Simulation summary

When Ca2MgTeO6 (space group P21/c) (for T = 600 K) is calculated with r2SCAN meta-GGA, the lattice thermal conductivity κL in the a direction is 3.1 W/(m K), the lattice contribution to the b-axis thermal conductivity is 3.1 W/(m K) and the LTC along the c-axis is 3.3 W/(m K).

We ran r2SCAN meta-GGA on Ho(SeO3)Cl (space group Pnma) (at 300 K) and found that its lattice thermal conductivity κL in the a direction is 1.2 W/(m K), its lattice contribution to the b-axis thermal conductivity is 3.6 W/(m K) and its LTC along the c-axis is 2.0 W/(m K).

We ran r2SCAN+U on Ba2MnNbO6 (space group C2/c) (for T = 300 K) and found that its lattice thermal conductivity κL in the a direction is 6.1 W/(m K), its lattice contribution to the b-axis thermal conductivity is 5.1 W/(m K) and its LTC along the c-axis is 5.8 W/(m K).

We ran r2SCAN+rVV10 on 3R-Lu2CCl2 (for T = 600 K) and found that its phonon thermal conductivity (κph) is 4.4 W/(m K), its lattice thermal conductivity without isotope scattering is 4.4 W/(m K), its lattice thermal conductivity at a grain size of 100 nm is 3.3 W/(m K), its phonon thermal diffusivity is 2.2 mm²/s, its CV is 2.00 MJ/(m³ K) and its Cv-weighted anharmonic phonon linewidth as % of frequency is 3.2.

We ran r2SCAN meta-GGA on zircon-type YAsO4 (for T = 300 K) and found that its lattice thermal conductivity κL in the a direction is 11 W/(m K), its lattice contribution to the b-axis thermal conductivity is 11 W/(m K) and its LTC along the c-axis is 18 W/(m K).

We ran r2SCAN meta-GGA on Ba2CaTeO6 (space group Fm-3m) (at 300 K) and found that its phonon thermal conductivity (κph) is 3.4 W/(m K), its lattice thermal conductivity without isotope scattering is 3.4 W/(m K), its lattice thermal conductivity at a grain size of 100 nm is 2.8 W/(m K), its phonon thermal diffusivity is 1.5 mm²/s, its CV is 2.24 MJ/(m³ K) and its Cv-weighted anharmonic phonon linewidth as % of frequency is 2.6.

We ran r2SCAN meta-GGA on LiGdO2 (space group Pnma) (for T = 300 K) and found that its lattice thermal conductivity κL in the a direction is 5.1 W/(m K), its lattice contribution to the b-axis thermal conductivity is 5.1 W/(m K) and its LTC along the c-axis is 3.8 W/(m K).

We ran r2SCAN+U on MgMnF4 (space group P21/c) (for T = 300 K) and found that its phonon thermal conductivity (κph) is 6.5 W/(m K), its lattice thermal conductivity without isotope scattering is 6.5 W/(m K), its lattice thermal conductivity at a grain size of 100 nm is 5.2 W/(m K), its phonon thermal diffusivity is 2.2 mm²/s, its CV is 2.92 MJ/(m³ K) and its Cv-weighted anharmonic phonon linewidth as % of frequency is 2.4.

When ZnGeN2 (space group P21/c) (at 300 K) is calculated with r2SCAN meta-GGA, the lattice thermal conductivity κL in the a direction is 34 W/(m K), the lattice contribution to the b-axis thermal conductivity is 39 W/(m K) and the LTC along the c-axis is 42 W/(m K).

We ran r2SCAN meta-GGA on orthorhombic inverse perovskite Ca3GeO (space group Pnma) (for T = 300 K) and found that its phonon thermal conductivity (κph) is 2.9 W/(m K), its lattice thermal conductivity without isotope scattering is 2.9 W/(m K), its lattice thermal conductivity at a grain size of 100 nm is 2.6 W/(m K), its phonon thermal diffusivity is 1.6 mm²/s, its CV is 1.81 MJ/(m³ K) and its Cv-weighted anharmonic phonon linewidth as % of frequency is 2.3.

We ran r2SCAN meta-GGA on Ce3AgSiS7 (space group P63) (for T = 300 K) and found that its phonon thermal conductivity (κph) is 1.9 W/(m K), its lattice thermal conductivity without isotope scattering is 1.9 W/(m K), its lattice thermal conductivity at a grain size of 100 nm is 1.4 W/(m K), its phonon thermal diffusivity is 1.1 mm²/s, its CV is 1.66 MJ/(m³ K) and its Cv-weighted anharmonic phonon linewidth as % of frequency is 2.2.

We ran r2SCAN+rVV10 on UP2S6 (space group P42/m) (for T = 600 K) and found that its phonon thermal conductivity (κph) is 1.1 W/(m K), its lattice thermal conductivity without isotope scattering is 1.1 W/(m K), its lattice thermal conductivity at a grain size of 100 nm is 0.82 W/(m K), its phonon thermal diffusivity is 0.70 mm²/s, its CV is 1.56 MJ/(m³ K) and its Cv-weighted anharmonic phonon linewidth as % of frequency is 4.7.

When BaSnS3 (space group Pnma) (at 300 K) is calculated with r2SCAN+rVV10, the lattice thermal conductivity κL in the a direction is 2.1 W/(m K), the lattice contribution to the b-axis thermal conductivity is 3.9 W/(m K) and the LTC along the c-axis is 2.3 W/(m K).

When KCr5S8 (space group C2/m) (for T = 600 K) is calculated with r2SCAN meta-GGA, the phonon thermal conductivity (κph) is 2.0 W/(m K), the lattice thermal conductivity without isotope scattering is 2.0 W/(m K), the lattice thermal conductivity at a grain size of 100 nm is 1.8 W/(m K), the phonon thermal diffusivity is 0.93 mm²/s, the CV is 2.16 MJ/(m³ K) and the Cv-weighted anharmonic phonon linewidth as % of frequency is 4.1.

When NaBa2AgO4 (space group P4/mmm) (for T = 600 K) is calculated with r2SCAN meta-GGA, the lattice thermal conductivity κL in the a direction is 2.1 W/(m K), the lattice contribution to the b-axis thermal conductivity is 2.1 W/(m K) and the LTC along the c-axis is 2.5 W/(m K).

When HfZrON2 (space group I4mm) (for T = 600 K) is calculated with r2SCAN meta-GGA, the phonon thermal conductivity (κph) is 9.7 W/(m K), the lattice thermal conductivity without isotope scattering is 9.7 W/(m K), the lattice thermal conductivity at a grain size of 100 nm is 6.1 W/(m K), the phonon thermal diffusivity is 4.4 mm²/s, the CV is 2.17 MJ/(m³ K) and the Cv-weighted anharmonic phonon linewidth as % of frequency is 3.8.

When Li8PtO6 (space group R-3) (for T = 300 K) is calculated with r2SCAN meta-GGA, the phonon thermal conductivity (κph) is 5.2 W/(m K), the lattice thermal conductivity without isotope scattering is 5.2 W/(m K), the lattice thermal conductivity at a grain size of 100 nm is 4.0 W/(m K), the phonon thermal diffusivity is 1.5 mm²/s, the CV is 3.51 MJ/(m³ K) and the Cv-weighted anharmonic phonon linewidth as % of frequency is 4.1.

When LuFeO3 orthoferrite (for T = 600 K) is calculated with r2SCAN+U, the lattice thermal conductivity κL in the a direction is 2.6 W/(m K), the lattice contribution to the b-axis thermal conductivity is 2.4 W/(m K) and the LTC along the c-axis is 2.5 W/(m K).

We ran r2SCAN+U on Rb3FeO3 (space group C2/m) (for T = 300 K) and found that its phonon thermal conductivity (κph) is 0.94 W/(m K), its lattice thermal conductivity without isotope scattering is 0.94 W/(m K), its lattice thermal conductivity at a grain size of 100 nm is 0.84 W/(m K), its phonon thermal diffusivity is 0.52 mm²/s, its CV is 1.81 MJ/(m³ K) and its Cv-weighted anharmonic phonon linewidth as % of frequency is 6.6.

We ran r2SCAN meta-GGA on Sr3B2S6 (space group C2/c) (for T = 600 K) and found that its lattice thermal conductivity κL in the a direction is 0.98 W/(m K), its lattice contribution to the b-axis thermal conductivity is 0.88 W/(m K) and its LTC along the c-axis is 0.83 W/(m K).

We ran r2SCAN+U on KNiGa2(PO4)3·2H2O (space group C2/c) (at 300 K) and found that its LTC along the c-axis is 1.6 W/(m K).

When FeIn(BO3)2 (space group R-3) (at 600 K) is calculated with r2SCAN+U, the lattice thermal conductivity κL in the a direction is 7.0 W/(m K), the lattice contribution to the b-axis thermal conductivity is 7.0 W/(m K) and the LTC along the c-axis is 5.9 W/(m K).

When Ba4FeTi2O10 (space group Cmce) (for T = 300 K) is calculated with r2SCAN+U, the lattice thermal conductivity κL in the a direction is 2.2 W/(m K), the lattice contribution to the b-axis thermal conductivity is 1.4 W/(m K) and the LTC along the c-axis is 2.1 W/(m K).

We ran r2SCAN+rVV10 on CsCu3S2 (space group P-3m1) (at 300 K) and found that its lattice thermal conductivity κL in the a direction is 2.1 W/(m K), its lattice contribution to the b-axis thermal conductivity is 2.1 W/(m K) and its LTC along the c-axis is 1.5 W/(m K).

When Sn3Se2S2 (space group C2/m) (for T = 300 K) is calculated with r2SCAN+rVV10, the phonon thermal conductivity (κph) is 2.2 W/(m K), the lattice thermal conductivity without isotope scattering is 2.2 W/(m K), the lattice thermal conductivity at a grain size of 100 nm is 1.6 W/(m K), the phonon thermal diffusivity is 1.5 mm²/s, the CV is 1.41 MJ/(m³ K) and the Cv-weighted anharmonic phonon linewidth as % of frequency is 2.0.

When Li2MnSiO4 (space group Pmn21) (at 300 K) is calculated with r2SCAN+U, the lattice thermal conductivity κL in the a direction is 14 W/(m K), the lattice contribution to the b-axis thermal conductivity is 6.8 W/(m K) and the LTC along the c-axis is 11 W/(m K).

When AgMn2InSe4 (space group I-42m) (at 300 K) is calculated with r2SCAN+rVV10, the lattice thermal conductivity κL in the a direction is 1.5 W/(m K), the lattice contribution to the b-axis thermal conductivity is 1.5 W/(m K) and the LTC along the c-axis is 1.4 W/(m K).

When MnSnTeO6 (space group P321) (for T = 600 K) is calculated with r2SCAN+U, the lattice thermal conductivity κL in the a direction is 4.0 W/(m K), the lattice contribution to the b-axis thermal conductivity is 4.0 W/(m K) and the LTC along the c-axis is 3.6 W/(m K).

When Y2Se2S (space group Cmcm) (for T = 300 K) is calculated with r2SCAN meta-GGA, the phonon thermal conductivity (κph) is 2.6 W/(m K), the lattice thermal conductivity without isotope scattering is 2.6 W/(m K), the lattice thermal conductivity at a grain size of 100 nm is 2.0 W/(m K), the phonon thermal diffusivity is 1.6 mm²/s, the CV is 1.58 MJ/(m³ K) and the Cv-weighted anharmonic phonon linewidth as % of frequency is 1.9.

When AgZn2AlSe4 (space group I-42m) (for T = 300 K) is calculated with r2SCAN meta-GGA, the phonon thermal conductivity (κph) is 3.1 W/(m K), the lattice thermal conductivity without isotope scattering is 3.2 W/(m K), the lattice thermal conductivity at a grain size of 100 nm is 1.8 W/(m K), the phonon thermal diffusivity is 1.9 mm²/s, the CV is 1.64 MJ/(m³ K) and the Cv-weighted anharmonic phonon linewidth as % of frequency is 2.0.

We ran r2SCAN+rVV10 on Ba2MgAsP (space group Cmc21) (for T = 600 K) and found that its phonon thermal conductivity (κph) is 1.2 W/(m K), its lattice thermal conductivity without isotope scattering is 1.2 W/(m K), its lattice thermal conductivity at a grain size of 100 nm is 0.96 W/(m K), its phonon thermal diffusivity is 0.94 mm²/s, its CV is 1.31 MJ/(m³ K) and its Cv-weighted anharmonic phonon linewidth as % of frequency is 4.1.

When Ba3Fe2PtO9 (space group P63mc) (for T = 600 K) is calculated with r2SCAN+U, the phonon thermal conductivity (κph) is 1.4 W/(m K), the lattice thermal conductivity without isotope scattering is 1.4 W/(m K), the lattice thermal conductivity at a grain size of 100 nm is 1.3 W/(m K), the phonon thermal diffusivity is 0.47 mm²/s, the CV is 2.98 MJ/(m³ K) and the Cv-weighted anharmonic phonon linewidth as % of frequency is 7.5.